Computed values

[r²SCAN+rVV10] V2TeSe3 (space group Pm): Te-site Vzz = 34.2 ×10²¹ V/m², ηQ(Te) = 0.18
[DFT (r2SCAN)] CaAlGe2 (space group P-3m1, No. 164): Ca-site Vzz = 0.61 ×10²¹ V/m², ηQ(Ca) = 0.00, Ca quadrupolar coupling constant CQ (absolute value) = 0.598 MHz, highest ν_NQR(Ca) = 0.128 MHz, Al-site Vzz = 0.55 ×10²¹ V/m², ηQ(Al) = 0.00
[DFT (r2SCAN)] ThCr2Si2-type TlCo2Se2 (space group I4/mmm, No. 139): Se-site Vzz = 7.26 ×10²¹ V/m², ηQ(Se) = 0.77
[DFT (r2SCAN)] SrGe(PO4)2 (space group C2/c, No. 15): Sr-site Vzz = -5.64 ×10²¹ V/m², ηQ(Sr) = 0.35, Sr quadrupolar coupling constant CQ (absolute value) = 41.6 MHz, highest ν_NQR(Sr) = 6.86 MHz, Ge-site Vzz = -3.89 ×10²¹ V/m², ηQ(Ge) = 0.45